Simulation summary

formula, symmetry, system, functional, remark, result, experiment
rhombohedral CsAu3S2, No. 166, -, HSEsol, -, calculated band gap 2.46 eV, -
rutile TiO2(101) surface, -, slab thickness = 12.5 Å, r2SCAN, doubtful: it includes the strain energy of another functional's geometry, surface energy 1.31 J/m2, "TiO2 (rutile, P42/mnm): mean surface energy = 2.2 J/m² (surface enthalpy)"
cubic NaCdBi, No. 216, -, r2SCAN, -, formation energy -0.31 eV/atom, -
cubic Li3Zn, No. 225, -, r2SCAN, -, width of the hyperbolic range of photon energy 0.00 eV; chroma C* 23; lightness L* 97; redness a* -9; yellowness b* 21; least plasma energy over polarisations 6.97 eV, -
tetragonal YNi4As2, No. 136, -, r2SCAN+rVV10, -, net magnetic moment 0.00 μB/atom, -
tetragonal Be(N3)2, No. 84, -, r2SCAN, -, electronic permittivity 2.70, -
hexagonal TlYSe2, No. 194, -, HSE06, -, calculated least direct gap 2.84 eV, -
Ni2SbTe2, P63/mmc, -, r2SCAN+rVV10, -, width of the hyperbolic range of photon energy 0.00 eV; chroma C* 1; lightness L* 80; redness a* 1; yellowness b* 0.00; least plasma energy over polarisations 2.62 eV, -
hexagonal Hg2SSe, No. 186, -, PET-MAD-S 1.6 (machine-learned potential), -, lowest optical phonon at the zone centre (negative if imaginary) 18.63 cm⁻¹, -
trigonal CaZn2P2, No. 164, -, PBE, -, calculated smallest direct gap 1.091 eV, -
tetragonal ScInN2, No. 123, -, HSE06, -, calculated band gap 1.69 eV, -
NaLiSi2, C2/c, -, r2SCAN, -, density 1.68 g/cm³; energy above competing phases 31 meV/atom; cohesive energy 3.11 eV/atom, -
monoclinic SrCaSnO4, No. 4, -, r2SCAN, -, net magnetic moment 0.00 μB/atom, -
tetragonal HfZrN2, No. 129, -, PBE, -, calculated band gap 0.00 eV, -
Sr3CoO5, P63mc, -, r2SCAN+U, -, formation energy -2.34 eV/atom, -
rhombohedral Bi2ScAlO6, No. 146, -, r2SCAN, -, formation energy -2.40 eV/atom, -
PbSe2, I4/mcm, -, HSE06, -, calculated band gap 0.13 eV, -
trigonal Fe2Al2Mo2O13, No. 149, -, r2SCAN, -, density 4.13 g/cm³; cohesive energy 5.49 eV/atom, -
cubic CuCr2O4, -, -, PBE, -, shear modulus 47 GPa; Young's modulus 130 GPa, -
hexagonal Th3Ru2Al4, No. 174, -, r2SCAN, -, volume 21.1 Å³/atom, -
hexagonal FrCsSe2, No. 189, -, r2SCAN, -, density 4.58 g/cm³; energy above competing phases -6 meV/atom, -
orthorhombic TiGeO4, No. 31, -, r2SCAN, -, density 5.18 g/cm³; energy above competing phases 11 meV/atom; cohesive energy 5.88 eV/atom, -
tetragonal Mg2HfRu2, No. 139, -, "r2SCAN, from the optical spectrum", -, plasma energy of the free electrons 4.33 eV, -
rock-salt MgSe, Fm-3m, -, PBEsol, -, mean electronic relative permittivity 6.709; long-wavelength refractive index (mean over directions) 2.590; birefringence (extraordinary less ordinary index) 0.000, "electronic permittivity = 5.95 (rock-salt), refractive index = 2.44 (rock salt, at 589 nm)"